Computed values

NaFe2O3 [#2] by DFT-r2SCAN => magnetic moment per formula unit 0.09 μB
Pa2Au2In [#127] by DFT-r2SCAN => total magnetic moment 0.00 μB per formula unit
Sr2LaP2 [#164] by r²SCAN+rVV10 => total spin moment per formula unit 0.00 μB
LiMn2O2F3 [#63] by DFT-r2SCAN => magnetic moment 0.00 μB/formula unit
La2Gd2Cu2TiO10 [#14] by r²SCAN+U => total magnetic moment 0.00 μB/formula unit
LiMn3O4 [#12] by DFT-r2SCAN => total spin moment 5.00 μB per formula unit
Ca2PtCu [#11] by DFT-r2SCAN => total magnetic moment 0.00 μB per formula unit
LuNi2Pb [#225] by DFT-r2SCAN => total magnetic moment per formula unit 0.00 μB
CaTi2N3 [Immm] by revTPSS => total spin moment 0.00 μB per formula unit
Hf4CS [P-6m2] by DFT-r2SCAN => total magnetic moment per formula unit 0.00 μB
SrMn2NAs [#63] by r²SCAN50 => total magnetic moment 0.00 μB per formula unit
YV3Fe4O12 [#12] by PBE+U (remark: another spin order may be lower) => magnetic moment 2.0 μB/formula unit
GdZnAsO [#129] by LDA+U (remark: other calculations of this phase find no net moment) => total magnetic moment 7.0 μB/formula unit
ZnGeCl [#164] by r²SCAN+rVV10 => magnetic moment per formula unit 0.00 μB
Rb2AcPuO6 [#225] by r²SCAN+U => total magnetization 0.00 μB per formula unit
VCrC [#18] by DFT-PBEsol => total magnetic moment 0.00 μB/formula unit
Cs2GeCl4 [Fmm2] by r²SCAN+rVV10 => net magnetisation per formula unit 0.00 Bohr magnetons
Ba2YFe3O8 [#123] by vdW-DF-cx (remark: other calculations of this phase find no net moment) => magnetic moment 12.48 μB/formula unit
Fe4Se5 [#63] by DFT-HSE06 (remark: not the ground state; doubtful: the result may owe much to the strain of another method's geometry) => total spin moment per formula unit 8.09 μB
SrZrFe4Ge4 [#12] by DFT (LDA) (remark: another spin order may be lower) => net moment per formula unit 6.57 μB
Y8Ge3I8 [#166] by DFT-PBE => magnetic moment 0.00 μB/formula unit
AcMnO2S [Cmcm] by DFT-r2SCAN => net magnetisation per formula unit 0.00 Bohr magnetons
Sr2MoO5 [#12] by DFT-PBE => net moment 0.00 μB/formula unit
Sm4PdO7 [#12] by DFT-r2SCAN (remark: 4f moments left out) => magnetic moment 0.00 μB/formula unit
K4BaAs2 [#62] by r²SCAN+rVV10 => total magnetic moment 0.00 μB per formula unit
CdB4O7 [#31] by DFT-r2SCAN => magnetic moment per formula unit 0.00 μB
Cs3MoO8 [#121] by DFT-r2SCAN (remark: another spin order may be lower) => net moment per formula unit 1.00 μB
SrAl2As2 [#14] by DFT-r2SCAN => magnetic moment per formula unit 0.00 μB
Bi2CrS4 [#11] by r²SCAN+rVV10 (remark: the magnetic order is undecided) => net magnetisation per formula unit 3.00 Bohr magnetons
Lu2Hf3Ta2O14 [#12] by DFT-r2SCAN => net moment 0.00 μB/formula unit
BaMnSnSb [#63] by rMS-RPBEl (remark: another spin order may be lower) => magnetic moment per formula unit 4.13 μB
scandium sesquiselenide [#166] by DFT-r2SCAN => total spin moment 0.00 μB/formula unit